First-principles data

1. SiO2 (#20): r²SCAN unit cell volume (Z = 8) 358.7 Å³
2. In2PtTe2Se2 (#164): r²SCAN+rVV10 unit cell volume (Z = 1) 199.4 Å³
3. ordered Mg0.5Hg0.5SiP2 (#82): AM05 unit cell volume 334.7 Å³, number of atoms in the cell 16, volume per atom 20.92 Å³
4. Ga3In3As2Sb4 (#25): r²SCAN unit cell volume (12 atoms) 357.1 Å³
5. Sn3O2F2 (C2/c): r²SCAN+rVV10 unit cell volume (28 atoms) 485.5 Å³
6. GaRu4Y5 (#123): r²SCAN unit cell volume (10 atoms) 202.2 Å³, volume per atom 20.22 Å³
7. wolframite-type WMnO4: MACE-MPA-0 (machine-learned potential) unit cell volume (12 atoms) 148.3 Å³
8. ZnGaInO4 (#160): LDA unit cell volume (hexagonal axes) 240.3 Å³, number of atoms in the cell 21, volume per atom 11.44 Å³
9. Ga2CaP2O7 (#155): MACE-MPA-0 (machine-learned potential) unit cell volume (hexagonal axes, 36 atoms) 553.7 Å³
10. Sc2PbS4 (#62): r²SCAN unit cell volume 607.3 Å³, number of formula units Z 4
11. Sn2In2Cu (#42): r²SCAN (remark: doubtful: it relaxed to a cell whose proportions differ from the given one's by over 8%) unit cell volume 469.0 Å³, number of formula units Z 4
12. BiCa4Se2Cl (#139): MACE-MPA-0 (machine-learned potential) unit cell volume 457.8 Å³, number of formula units Z 2
13. Si3C2Ge (Cm): LDA unit cell volume 307.9 Å³, number of formula units Z 4
14. Ti2ZrHfS8 (#25): MACE-MPA-0+D3(BJ) (machine-learned potential) unit cell volume 256.8 Å³, number of formula units Z 1, volume per atom 21.40 Å³
15. ZnSbO2Br (#11): r²SCAN+rVV10 unit cell volume 186.5 Å³, number of atoms in the cell 10
16. Sn2Ga2Te5 (P-3m1): rVV10 unit cell volume 278.0 Å³, number of formula units Z 1, volume per atom 30.89 Å³
17. Al2BiLaO6 (#123): r²SCAN unit cell volume (Z = 1) 107.2 Å³
18. ordered Sn0.5GeSi1.5N4 (#6): GGA-PBE unit cell volume (14 atoms) 170.4 Å³
19. In3AgCu2Mg8 (#65): r²SCAN unit cell volume (Z = 2) 577.1 Å³
20. Zn2Fe6C (#225): r²SCAN unit cell volume 412.6 Å³, number of formula units Z 4
21. LuCsO2 (#15): r²SCAN unit cell volume 407.4 Å³, number of atoms in the cell 16
22. hexagonal VB2: r²SCAN unit cell volume (3 atoms) 23.26 Å³
23. Ca2YRhO6 (P21/c): r²SCAN unit cell volume (20 atoms) 253.4 Å³
24. NiAg4 (I4/m): GGA-PBEsol unit cell volume (Z = 2) 153.6 Å³, volume per atom 15.36 Å³
25. Lu4B2O9 (#8): PBE0 unit cell volume 1021 Å³, number of formula units Z 6, volume per atom 11.34 Å³
26. Cd3HgS4 (#160): HSE unit cell volume (hexagonal axes) 616.7 Å³, number of formula units Z 3
27. Cu2ScYO2Se2 (#99): GGA-PBEsol unit cell volume (Z = 1) 121.2 Å³
28. Sc2CdSe4 (#111): r²SCAN unit cell volume 208.7 Å³, number of atoms in the cell 7
29. Sn2Co2Ba (#139): HSE (remark: doubtful: the cell isn't fully relaxed) unit cell volume (10 atoms) 249.1 Å³
30. ZnHg5MgTe7 (#160): r²SCAN unit cell volume (hexagonal axes) 1438 Å³, number of atoms in the cell 42, volume per atom 34.24 Å³
31. K4Nb2S11 (Pca21): vdW-DF2 unit cell volume (68 atoms) 1888 Å³
32. WNbS4 (#187): vdW-DF-C09 unit cell volume 108.0 Å³, number of atoms in the cell 6, volume per atom 17.99 Å³